First-principles data

formula	symmetry	functional	total magnetic moment per formula unit [μB]
Ti3Nb3Ga2	R32	PBEsol	0.00
calcium cobalt copper nitride (Ca2CoCuN2)	Pmmm	vdW-DF2	0.00